First-principles data

compound & symmetry & system & method & remark & result \\
\hline
AlTi & P-3m1 & periodic 2/2 multilayer & EAM (force field) & doubtful: it relaxed to a cell whose proportions differ from the given one's by over 8% & V/N 17.7 Å³/atom \\
Hf6C5 & C2/m & +2.4% biaxial strain in the (001) plane, other dimensions held & GGA-PBEsol & - & near-Fermi-level density of states (DOS, window half-width ≈ 0.4 eV) 0.243 states/eV per atom; elastic strain energy 22.73 meV/atom; average in-plane normal stress (+ tensile, − compressive) 11.29 GPa \\
delafossite CuScO2 & R-3m & - & GGA-PBEsol & doubtful & hole effective mass (harmonic mean over directions) 0.900 m₀ \\
HgZnCl4 & P-42c & - & HSE06+D3 & - & V/N 26.2 Å³/atom \\
V2MgO6 & C2 & - & r2SCAN+rVV10 & - & net magnetization 0.00 μ_B/atom \\
CdCaF4 & R-3m & - & HSE06 hybrid DFT & - & calculated lowest direct bandgap 6.48 eV \\
AcRbS2 & R-3m & - & derived from G0W0 with the Bethe-Salpeter equation (from r2SCAN) & - & calculated absolute difference between the optical band gap and 3.9 eV 0.11 eV \\
AsSbSeTe2 & R3m & two-dimensional (2D) nanosheet, 2-layer-thick film & PET-OMAD-S+D3(BJ) (machine-learned potential) & - & energy of cleavage 0.77 J/m² \\
Al2Ru3Ti & P-3m1 & - & optB88-vdW & - & V/N 14.1 Å³/atom \\
Fe7Ti9O24 & P1 & - & r2SCAN+U+rVV10 & - & V/N 10.5 Å³/atom \\
LiMn2Br2Cl4 & P1 & - & r2SCAN+rVV10 & - & net magnetization 1.00 μ_B/atom \\
Ga3Sc5 & Pbam & - & r2SCAN meta-GGA & - & net magnetization 0.00 μ_B/atom \\
V2Tl3NaO6F2 & P-3m1 & - & r2SCAN+rVV10 & - & modulus of rigidity 16 GPa; Young's modulus 43 GPa \\
MoAs3 & P2_1/m & - & r2SCAN meta-GGA & - & formation energy -0.05 eV atom⁻¹ \\
SbAl2P2As & P3m1 & - & GGA-PBEsol & - & formation energy -0.16 eV atom⁻¹ \\
Na11Hg2Cd2 & Cmm2 & - & r2SCAN meta-GGA & - & ρ_calc 3.09 g/cc; energy relative to competing phases 14 meV/atom; cohesion energy 1.09 eV atom⁻¹; DOS at the Fermi level 0.44 per eV per atom \\